compound  space group  functional  remark  result
GaBNP  Pmc21  vdW-DF2  -  volume 13 Å³ per atom
AgTlF2  R-3m  a fit to the RPA's screening (on r²SCAN's bands)  -  inverse range of the screening 1.32 Å⁻¹
BaPd4Ge4  I4/m  r2SCAN  metallic, and in good metals electrons carry most of the heat  bulk over shear modulus 3.43; longitudinal sound speed 4.02 km/s; transverse sound speed 1.84 km/s; mean sound speed 2.08 km/s; Debye temperature 228 K; minimum lattice thermal conductivity 0.58 W/(m K)
Al2Ga2InN5  I-4m2  PET-OMat-S (machine-learned potential)  -  lowest optical phonon at the zone centre (negative if imaginary) 104.3 cm⁻¹; mean lattice thermal conductivity at 300 K 58.56 W/(m K); lattice thermal conductivity across the c axis at 300 K 74.18 W/(m K); mean lattice thermal conductivity at 300 K with a single isotope of each element 61.78 W/(m K)
ZnNi2As  P21/c  r2SCAN  -  resistivity times mean free path along worst axis 23.8 ×10⁻¹⁶ Ω m²
SiH glass (atomic ratio Si:H = 67:33, 1.923 g/cc)  -  r²SCAN+rVV10  a learned potential made the glass  Young's modulus 64.742 GPa; mean coordination 4.000; mean bond length 2.352 Å; formation energy 0.196 eV/atom; pressure 0.516 GPa
LuTlSe2  R-3m  r²SCAN+rVV10  -  electrons per atom (filled shells, Tl 6s) 1.9; band centre from the valence band top (filled shells, Tl 6s) -5.14 eV; electrons per atom (filled shells, Tl 6p) 0.9; electrons per atom (filled shells, Lu 5d) 1.9; electrons per atom (filled shells, Lu 4f) 14; band centre from the valence band top (filled shells, Lu 4f) -5.20 eV
WSe2/HfS2 bilayer  -  HSE06 with r²SCAN's spin-orbit shift  -  calculated lower sheet's gap 2.01 eV; calculated upper sheet's gap 1.72 eV
ZnNi6Fe  P4/mmm  r2SCAN  -  bulk modulus 201 GPa
NiN6H18I6  C2/c  r²SCAN+U+rVV10  -  mean Bader basin volume (Ni) 9.5 Å³; mean Bader basin volume (N) 15.1 Å³; mean Bader basin volume (H) 4.3 Å³; mean Bader basin volume (I) 48.5 Å³
Ti2N2S  P63/mmc  HSE06  -  calculated least direct gap 1.46 eV; calculated band gap with spin-orbit coupling 0.33 eV; calculated least direct gap with spin-orbit coupling 1.45 eV
Cr4CaC4  I4/m  r2SCAN  -  nearest neighbours (Cr–C) 1.89 Å; nearest neighbours (Ca–C) 2.66 Å